{"compound": "delafossite CuScO2", "space_group": "R-3m", "method": "PET-OMat-S (machine-learned potential)", "unit cell volume (hexagonal axes, 12 atoms) [Å³]": 156.7, "volume per atom [Å³]": 13.06}
{"compound": "ZrZnCu₄", "space_group": "F-43m", "method": "AM05", "unit cell volume [Å³]": 321.1, "number of atoms in the cell": 24}
{"compound": "Ti₃GaC₂ MAX phase", "method": "r2SCAN", "unit cell volume [Å³]": 149.8, "number of formula units Z": 2}
{"compound": "Zr₃CN₂", "space_group": "P6₃/mmc", "method": "PET-OMat-S (machine-learned potential)", "unit cell volume [Å³]": 149.6, "number of atoms in the cell": 12}
{"compound": "Y3GaN4", "space_group": "Pm-3m", "method": "MACE-MPA-0 (machine-learned potential)", "unit cell volume (8 atoms) [Å³]": 111.2, "volume per atom [Å³]": 13.90}
{"compound": "BaGa₂O₄", "space_group": "C2", "method": "HSE06", "unit cell volume (Z = 4) [Å³]": 445.3}
{"compound": "Mn2Ga2C", "space_group": "P63/mmc", "method": "r2SCAN", "unit cell volume (Z = 2) [Å³]": 126.0, "volume per atom [Å³]": 12.60}
{"compound": "NaBiTe₂", "space_group": "R-3m", "method": "HSEsol", "unit cell volume (hexagonal axes, 12 atoms) [Å³]": 381.1}
{"compound": "In₃GaP₄", "space_group": "Cm", "method": "r2SCAN+D3(BJ)+SOC", "unit cell volume [Å³]": 383.4, "number of formula units Z": 2}
{"compound": "La₂BiO₃Br₃", "space_group": "P2₁/m", "method": "r2SCAN", "unit cell volume [Å³]": 403.7, "number of atoms in the cell": 18}
{"compound": "PbNi₂F₆", "space_group": "Fm-3m", "method": "PBE", "unit cell volume [Å³]": 508.0, "number of atoms in the cell": 36}
{"compound": "In₂IBr", "space_group": "P4/mmm", "method": "r2SCAN+rVV10", "unit cell volume [Å³]": 132.1, "number of formula units Z": 1}
{"compound": "YAgSe2", "space_group": "P-3m1", "method": "MACE-MPA-0 (machine-learned potential)", "unit cell volume [Å³]": 97.87, "number of formula units Z": 1, "volume per atom [Å³]": 24.47}
{"compound": "Hf₃Zr₄Sn", "space_group": "Pmm2", "method": "MACE-MPA-0 (machine-learned potential)", "unit cell volume [Å³]": 181.5, "number of atoms in the cell": 8}
{"compound": "MgCd₂SeSTe", "space_group": "Cm", "method": "r2SCAN", "unit cell volume [Å³]": 346.0, "number of atoms in the cell": 12}
{"compound": "CsRbTlSb", "space_group": "Imm2", "method": "PET-OMat-S (machine-learned potential)", "unit cell volume (8 atoms) [Å³]": 363.6, "volume per atom [Å³]": 45.45}